Calculated properties

We ran r²SCAN on SrAl2 [No. 129] and found that its density of states at the Fermi level is 0.19 per eV per atom.
We ran r²SCAN on LaMg3Zn3 [No. 176] and found that its density of states at the Fermi level is 0.56 per eV per atom.
When YbAuSb [No. 186] is calculated with r²SCAN, the density of states at the Fermi level is 0.15 per eV per atom.
We ran r²SCAN on YNi4Ga [No. 65] and found that its density of states at the Fermi level is 0.47 per eV per atom.
When Sc6PS3 [No. 11] is calculated with r²SCAN, the density of states at the Fermi level is 0.57 per eV per atom.
When YTiIr2 [Fm-3m] is calculated with r²SCAN, the density of states at the Fermi level is 0.81 per eV per atom.
We ran r²SCAN on LaAg3Ti4O12 [No. 204] and found that its density of states at the Fermi level is 0.26 per eV per atom.
We ran r²SCAN on Mn24Al5 [No. 217] and found that its density of states at the Fermi level is 0.56 per eV per atom.
When Fe5Al2SiB2 [No. 6] is calculated with r²SCAN, the density of states at the Fermi level is 0.32 per eV per atom.
When Ti4Cr2Ge3C3 [No. 15] is calculated with r²SCAN, the density of states at the Fermi level is 0.69 per eV per atom.
When Sr7Al4Ge9 [No. 42] is calculated with r²SCAN, the density of states at the Fermi level is 0.37 per eV per atom.
When Ti5FeZn4 [No. 123] is calculated with r²SCAN, the density of states at the Fermi level is 0.38 per eV per atom.
When YRhIn5 [No. 123] is calculated with r²SCAN, the density of states at the Fermi level is 0.30 per eV per atom.
We ran r²SCAN on Y2Ni3CuSi4 [No. 115] and found that its density of states at the Fermi level is 0.35 per eV per atom.
We ran r²SCAN on ScCo2 [No. 194] and found that its density of states at the Fermi level is 0.83 per eV per atom.
When Hf2Pd3Hg [No. 99] is calculated with r²SCAN, the density of states at the Fermi level is 0.37 per eV per atom.